Computed values

Formula	Symmetry	System	Functional	Smallest vertical quasi-particle gap at the G₀W₀ level with an r²SCAN reference [eV]	G₀W₀/r²SCAN gap difference E<sub>g</sub>(direct) − E<sub>g</sub>(fundamental) [eV]
LiGa(CO<sub>3</sub>)<sub>2</sub>	R-3, No. 148	start: r²SCAN	G0W0@r2SCAN	8.09	0.75
Na<sub>4</sub>MgIn<sub>2</sub>TiSe<sub>2</sub>S<sub>6</sub>	C2/m, No. 12	-	G0W0@r2SCAN	2.13	0.08